Calculated properties

ZrCu3S4 (P-43m) was studied in GGA-PBEsol, where its formation energy equals -0.60 eV/atom.

Within r²SCAN, NiGe (C2/m) is found to have a formation energy of -0.22 eV/atom.

Within r²SCAN, Co$_{6}$Hf$_{2}$B (Fm$\bar{3}$m) is found to have a formation energy of -0.29 eV/atom.

CdMgO$_{2}$ (Pmmn) was studied in vdW-DF-C09 (remark: doubtful: it includes the strain energy of another functional's geometry), where its formation energy equals -2.06 eV/atom.

PtBa$_{4}$ (Pm$\bar{3}$m) was studied in r²SCAN, where its formation energy equals -0.42 eV/atom.

Within GGA-PBEsol, UAs$_{2}$O$_{6}$ (P$\bar{3}$m1) is found to have a formation energy of -1.76 eV/atom.

Sr3B6O11(OH)2 (P-1) was studied in r²SCAN, where its formation energy equals -2.71 eV/atom.

Within r2SCAN+rVV10, AgCu2AsTe4 (I-4) is found to have a formation energy of 0.00 eV/atom.

Experiment gives MgTe (wurtzite (B4), P63mc) a formation enthalpy of -208 kJ/mol (298 K). Within MS-PBEl, MgTe (Fm$\bar{3}$m) is found to have a formation energy of -0.86 eV/atom.

Within r²SCAN, La2ZnSi3 (P-6m2) is found to have a formation energy of -0.76 eV/atom.

Within r2SCAN+rVV10, CrCuTl$_{2}$Se$_{4}$ (C2/c) is found to have a formation energy of -0.42 eV/atom.

Within r2SCAN+rVV10, Cs2TaI2Cl4 (I4/mmm) is found to have a formation energy of -1.73 eV/atom.